Simulation summary

rhombohedral ordered HgS$_{0.8}$Se$_{0.2}$ (R3m) by revPBE0 → V/N 27.1 Å³ per atom
monoclinic LuO$_3$Rh (C2/c), no spin by r²SCAN → theoretical density 8.88 g/cm^3, cohesive energy of the solid 6.02 eV per atom
high-temperature barium germanate by r²SCAN → Ba root mean square displacement (1D RMSD) at 298 K 0.103 Å, Ge root mean square displacement (1D RMSD) at 298 K 0.087 Å, O root mean square displacement (1D RMSD) at 298 K 0.117 Å
Zr4C2BiSb (P-6m2) by r²SCAN → bismuth 6p band centre (filled states only, Fermi level at zero) -3.43 eV, Sb 5s PDOS per atom integrated over occupied states 1.6, antimony 5s band centre (filled states only, Fermi level at zero) -9.84 eV, Sb 5p PDOS per atom integrated over occupied states 3.6, antimony 5p band centre (filled states only, Fermi level at zero) -3.24 eV
Sc4SnGe2 (I-42d) by r²SCAN → CIELAB lightness L* 75, CIELAB red-green coordinate a* 1, color parameter b* 3, colour coordinate C* (CIELAB) 3
orthorhombic AuS$_4$V$_2$ (Imm2), (010) surface, Au termination above 2 S, from the bulk band edges by HSE06 → surface electron affinity (EA) 4.12 eV
tetragonal AlHf$_6$Mo (I4/mmm), (100) surface, 11.3 Å film by HSE06 → theoretical energy band gap 0.00 eV
Y$_3$Sc$_2$Al$_3$O$_{12}$ garnet by r²SCAN → energy above the convex hull 0.0 meV per atom, cohesive energy of the solid 6.97 eV per atom, theoretical density 4.46 g/cm^3
baddeleyite-type hafnium oxide, V$_{Hf}$–S$_{O}$ complex by HSE06 (remark: S_O–v_Hf(0) can rearrange into a lower defect; S_O–v_Hf can rearrange into a lower defect; the host may rearrange around v_Hf(0)) → association energy for S$_{O}^{0}$ + V$_{Hf}^{0}$ → (S$_{O}$-V$_{Hf}$)$^{0}$ (isolated defects minus complex) 7.23 eV
P-3m1 MgAl2C2(10-11) on C2/c ZnSiO3(110) by r²SCAN+rVV10 → work of separation W$_{sep}$ 1.87 J m⁻², shortest interfacial contact distance 1.76 Å, interface dipole barrier -2.07 eV
Fe-Co-B glass (14 at.% Co and 10 at.% B, balance Fe) by r²SCAN (remark: a learned potential made the glass; some cells are partly ordered; this method failed its lab check) → lattice thermal conductivity at 300 K 1 W/mK
Ni2Rh2GeSi (Pmc21) by r²SCAN → worst-axis ρ$_{0λ}$ 21.5 ×10⁻¹⁶ Ω m²
rhombohedral CGaTi$_2$ (R3m), -1% uniaxial strain along [1-100] by HSE06 → theoretical energy band gap 0.00 eV
orthorhombic barium tetratitanate (Pmmn), positive charge carriers (holes) by HSE06+SOC (remark: The holes are so heavy that they may hop rather than move in bands, which the calculation assumes) → thermopower at 900 K for a doping level of 1e+18 cm⁻³ 865 μV K⁻¹, thermopower at 900 K for a doping level of 1e+19 cm⁻³ 666 μV K⁻¹, thermopower at 900 K for a doping level of 1e+20 cm⁻³ 468 μV K⁻¹, thermopower at 900 K for a doping level of 1e+21 cm⁻³ 270 μV K⁻¹
tetragonal Co$_2$HfSi$_2$ (I4/mmm), +3% biaxial strain in the (100) plane by PBEsol → ρ(300 K) 14.1 μΩ cm
orthorhombic BeO$_4$Zn$_3$ (Pmn2$_1$) by r²SCAN → Zn root mean square displacement (1D RMSD) at 298 K 0.080 Å, Be root mean square displacement (1D RMSD) at 298 K 0.076 Å, O root mean square displacement (1D RMSD) at 298 K 0.075 Å